Computed values

Formula  Space group  Theory  ε′(633 nm)  Imaginary part of the dielectric constant at a wavelength of 633 nm
Al2 Hf6 Pt1  P-62m  r²SCAN  6.2  20
Mo1 Ni2 Rh1  I-4m2  r²SCAN  9.8  40
C2 Nb1 Sc3 Sn2  P3m1  r²SCAN  2.0  21
Ga1 Mg1 Zn4  F-43m  r²SCAN  -43  21
Ag1 Au2 Sc1 Zn2  P-3m1  r²SCAN  -10  13
Sc3Au  Immm  r²SCAN  -2.4  13
Y4RhIn3  P4/mmm  r²SCAN  1.5  16
Ga5 Ru6 V1  Immm  r²SCAN  6.3  21